First-principles data

At the r2SCAN, harmonic level, MgSnO2F2 (Pmma) (element: Sn) shows a r2SCAN first phonon gap ω_top/ω_bottom (no gap = 1) of 1, a zero-point energy (r2SCAN) of 65.0 meV per atom, a vib. entropy (298 K, r2SCAN) of 112.2 J/(mol K), a centroid of the Sn-projected phonon DOS calculated with r2SCAN of 218 cm^-1, a Sn-sublattice mean force constant at the r2SCAN level of 454 N/m and a one-dimensional root-mean-square displacement of tin at 0 K from r2SCAN of 0.0296 Å. According to r2SCAN meta-GGA, PdCu3Al2 (C2/m, #12) has an E_hull of 108 meV per atom, a cohesive energy E_c of 4.16 eV atom⁻¹, a N(E_F) of 0.30 per eV per atom, a Sommerfeld parameter γ from the bare DOS at E_F of 4.26 mJ/(mol K²) and a mass density of 7.47 g/cc. At the r2SCAN meta-GGA level, Y2MgIr4Ge3 (P-4m2, #115) shows an E_hull of 52 meV per atom, a cohesive energy E_c of 5.81 eV atom⁻¹, a N(E_F) of 0.50 per eV per atom, a Sommerfeld parameter γ from the bare DOS at E_F of 11.7 mJ/(mol K²), a mass density of 10.99 g/cc and a formation energy E_f calculated with spin–orbit coupling (SOC) of -0.786 eV atom⁻¹. At the r2SCAN meta-GGA level, LaNi4Cu (P-6m2, #187) shows an E_hull of 2 meV per atom, a cohesive energy E_c of 4.63 eV atom⁻¹, a N(E_F) of 0.74 per eV per atom, a Sommerfeld parameter γ from the bare DOS at E_F of 10.50 mJ/(mol K²) and a mass density of 8.51 g/cc. When LaNi4Cu (Haucke compound, P6/mmm) is measured, the Sommerfeld coefficient is 31.8 mJ/(mol K²) (polycrystal, low-temperature calorimetry). According to r2SCAN meta-GGA, Co4Ni8Rh (C2/m, #12) has an E_hull of 24 meV per atom, a cohesive energy E_c of 4.73 eV atom⁻¹, a N(E_F) of 0.86 per eV per atom, a Sommerfeld parameter γ from the bare DOS at E_F of 26.3 mJ/(mol K²) and a mass density of 9.46 g/cc. According to PBEsol+DMFT, WNbTe4 (Cmm2, #35) has an electronic specific heat coefficient of 8.070 mJ/(mol K²). At the r2SCAN meta-GGA level, LaAu10Zn2 (Fmmm, #69) shows an E_hull of 21 meV per atom, a cohesive energy E_c of 3.49 eV atom⁻¹, a N(E_F) of 0.28 per eV per atom, a Sommerfeld parameter γ from the bare DOS at E_F of 8.6 mJ/(mol K²), a mass density of 15.35 g/cc and a formation energy E_f calculated with spin–orbit coupling (SOC) of -0.329 eV atom⁻¹. At the r2SCAN meta-GGA level, CaAu2GaAl (I-4m2, #119) shows an E_hull of 26 meV per atom, a cohesive energy E_c of 3.70 eV atom⁻¹, a N(E_F) of 0.45 per eV per atom, a Sommerfeld parameter γ from the bare DOS at E_F of 5.35 mJ/(mol K²), a mass density of 8.67 g/cc and a formation energy E_f calculated with spin–orbit coupling (SOC) of -0.657 eV atom⁻¹. At the PBEsol+DMFT level, LaCoNiAs2 (I-4m2, #119) (-2% axial strain in the [001] direction) shows an electronic specific heat coefficient of 15.015 mJ/(mol K²). At the r2SCAN+rVV10 level, BaAg2AsSe4 (I222) shows an E_hull of 86 meV per atom, a cohesive energy E_c of 3.46 eV atom⁻¹, a N(E_F) of 0.51 per eV per atom, a Sommerfeld parameter γ from the bare DOS at E_F of 9.68 mJ/(mol K²) and a mass density of 5.77 g/cc. At the r2SCAN meta-GGA level, Mo2CoNi (Pmm2, #25) shows an E_hull of 98 meV per atom, a cohesive energy E_c of 5.08 eV atom⁻¹, a N(E_F) of 0.68 per eV per atom, a Sommerfeld parameter γ from the bare DOS at E_F of 6.40 mJ/(mol K²) and a mass density of 9.95 g/cc. According to r2SCAN meta-GGA, Zr2TiPd (P4/mmm, #123) has an E_hull of 27 meV per atom, a cohesive energy E_c of 5.38 eV atom⁻¹, a N(E_F) of 0.82 per eV per atom, a Sommerfeld parameter γ from the bare DOS at E_F of 7.76 mJ/(mol K²) and a mass density of 7.22 g/cc. At the PBEsol+DMFT level, BaVO3 (Cmmm, #65) shows an electronic specific heat coefficient of 8.710 mJ/(mol K²). According to r2SCAN+U, Ca3ZnMnO6 (R-3c, #167) has a phonon entropy S_ph(50 K) of 9 J/(mol K), a phonon entropy S_ph(100 K) of 45 J/(mol K), a phonon entropy S_ph(200 K) of 136 J/(mol K), a phonon entropy S_ph(298 K) of 217 J/(mol K), a phonon entropy S_ph(600 K) of 385 J/(mol K) and a phonon entropy S_ph(1000 K) of 520 J/(mol K). At the PBEsol+DMFT level, Co2B3 (P6_3/mmc, #194) shows an electronic specific heat coefficient of 6.820 mJ/(mol K²). According to PBEsol+DMFT, MoRuCoAl9 (R3, #146) has an electronic specific heat coefficient of 45.95 mJ/(mol K²). At the r2SCAN meta-GGA level, Zr8ZnSn2 (C2/m, #12) shows an E_hull of 108 meV per atom, a cohesive energy E_c of 5.13 eV atom⁻¹, a N(E_F) of 1.12 per eV per atom, a Sommerfeld parameter γ from the bare DOS at E_F of 29.1 mJ/(mol K²), a mass density of 7.08 g/cc and a formation energy E_f calculated with spin–orbit coupling (SOC) of -0.263 eV atom⁻¹. At the r2SCAN meta-GGA level, BaMgSn3 (I-4m2, #119) shows an E_hull of 62 meV per atom, a cohesive energy E_c of 3.14 eV atom⁻¹, a N(E_F) of 0.25 per eV per atom, a Sommerfeld parameter γ from the bare DOS at E_F of 3.00 mJ/(mol K²), a mass density of 5.47 g/cc and a formation energy E_f calculated with spin–orbit coupling (SOC) of -0.437 eV atom⁻¹. At the PBEsol+DMFT level, nickel digermanide (NiGe2) (Pnnm, #58) (fixed PtGe2 cell) shows an electronic specific heat coefficient of 3.954 mJ/(mol K²). According to r2SCAN meta-GGA, ZrAl3-type Pd3Tl has an E_hull of 0.0 meV per atom, a cohesive energy E_c of 3.84 eV atom⁻¹, a N(E_F) of 0.20 per eV per atom, a Sommerfeld parameter γ from the bare DOS at E_F of 1.88 mJ/(mol K²), a mass density of 13.15 g/cc and a formation energy E_f calculated with spin–orbit coupling (SOC) of -0.252 eV atom⁻¹. At the DFT (PBEsol) level, ordered Ge0.2Si0.8 (Imma, #74) shows a lowest q = 0 optical phonon frequency ν_opt (minus sign if imaginary) of 75.40 cm^-1, an orientation-averaged linear thermal expansion coefficient α_L(300 K) of 2.247 ppm/°C, a Gruneisen gamma at 300 K of 0.359, a heat capacity C_p at 300 K of 20.61 J/(mol K) and a third-law entropy at 298.15 K of 22.81 J/(mol K). According to PBEsol+DMFT, iron monoboride (FeB) (P-6m2, #187) has an electronic specific heat coefficient of 2.684 mJ/(mol K²). In experiments on FeB (Pnma), the Sommerfeld coefficient is 10.33 mJ/(mol K²). According to r2SCAN meta-GGA, WCo7 (P-6m2, #187) has a 300 K volume of 11.25 Å3/atom, a static bulk modulus of 228 GPa and an electronic part of the specific heat of 5.6 J/(mol K). According to r2SCAN meta-GGA, BaSr2Y6O12 (P-6, #174) has a constant-volume heat capacity at 50 K of 78 J/(mol K), a constant-volume heat capacity at 100 K of 204 J/(mol K), a constant-volume heat capacity at 200 K of 370 J/(mol K), a constant-volume heat capacity at 298 K of 439 J/(mol K), a constant-volume heat capacity at 600 K of 500 J/(mol K) and a constant-volume heat capacity at 1000 K of 514 J/(mol K). At the r2SCAN meta-GGA level, amorphous Al13Ir13N33W41 (remark: a learned potential made the glass) shows a N(E_F) of 0.37 per eV per atom and a bare Sommerfeld coefficient of 1.05 ×10⁻⁴ k_B/K per atom. According to r2SCAN meta-GGA, YRhPtAu (Pmmm, #47) has an E_hull of 11 meV per atom, a cohesive energy E_c of 5.48 eV atom⁻¹, a N(E_F) of 0.59 per eV per atom, a Sommerfeld parameter γ from the bare DOS at E_F of 5.56 mJ/(mol K²), a mass density of 13.9 g/cc and a formation energy E_f calculated with spin–orbit coupling (SOC) of -0.802 eV atom⁻¹. According to r2SCAN meta-GGA, Ca2RhO4 (Cmmm, #65) has an E_hull of 25 meV per atom, a cohesive energy E_c of 5.26 eV atom⁻¹, a N(E_F) of 0.16 per eV per atom, a Sommerfeld parameter γ from the bare DOS at E_F of 2.66 mJ/(mol K²) and a mass density of 4.15 g/cc. At the r2SCAN+U level, spinel manganese dioxide (MnO2) shows a phonon entropy S_ph(50 K) of 1.2 J/(mol K), a phonon entropy S_ph(100 K) of 6.3 J/(mol K), a phonon entropy S_ph(200 K) of 21.6 J/(mol K), a phonon entropy S_ph(298 K) of 39.0 J/(mol K), a phonon entropy S_ph(600 K) of 81.3 J/(mol K) and a phonon entropy S_ph(1000 K) of 117.0 J/(mol K). In the lab, MnO2 (pyrolusite, P42/mnm) shows a standard entropy of 53 J/(mol K) (298 K). At the r2SCAN, harmonic level, LiLuScTaO6 (Pm, #6) shows a r2SCAN first phonon gap ω_top/ω_bottom (no gap = 1) of 1.01, a zero-point energy (r2SCAN) of 67.7 meV per atom and a vib. entropy (298 K, r2SCAN) of 186 J/(mol K). At the r2SCAN meta-GGA level, CaAg2F8 (I422, #97) shows a phonon entropy S_ph(50 K) of 32 J/(mol K), a phonon entropy S_ph(100 K) of 92 J/(mol K), a phonon entropy S_ph(200 K) of 206 J/(mol K), a phonon entropy S_ph(298 K) of 292 J/(mol K), a phonon entropy S_ph(600 K) of 466 J/(mol K) and a phonon entropy S_ph(1000 K) of 602 J/(mol K). At the r2SCAN meta-GGA level, CuIn5S8 (C2) shows a constant-volume heat capacity at 50 K of 109 J/(mol K), a constant-volume heat capacity at 100 K of 199 J/(mol K), a constant-volume heat capacity at 200 K of 290 J/(mol K), a constant-volume heat capacity at 298 K of 319 J/(mol K), a constant-volume heat capacity at 600 K of 342 J/(mol K) and a constant-volume heat capacity at 1000 K of 346 J/(mol K). At the r2SCAN meta-GGA level, 6H-zinc(II) selenide (ZnSe) shows a phonon entropy S_ph(50 K) of 9.2 J/(mol K), a phonon entropy S_ph(100 K) of 26.2 J/(mol K), a phonon entropy S_ph(200 K) of 53.6 J/(mol K), a phonon entropy S_ph(298 K) of 72.0 J/(mol K), a phonon entropy S_ph(600 K) of 106.0 J/(mol K) and a phonon entropy S_ph(1000 K) of 131.2 J/(mol K). In experiments on ZnSe (cubic, F-43m), the standard entropy is 71.1 J/(mol K) (298 K).